Within PBEsol, HfTi2AlC4 (Pmmm, #47) is found to have a lowest zone-centre optic mode frequency (negative when imaginary) of 188.2 cm^-1, a λep of 0.395 and a conduction-electron mean free path at 300 K of 7.053 nm.